First-principles data

- Ag$_{3}$Br$_{6}$I$_{2}$U (space group C2/m, #12): r2SCAN+U size of the spin moment per uranium atom with spin-orbit interaction included 1.20 Bohr magnetons
- Cl$_{8}$Mn$_{3}$Sn (space group R$\bar{3}$m, #166): r2SCAN+U+rVV10 size of the spin moment per manganese atom with spin-orbit interaction included 4.51 Bohr magnetons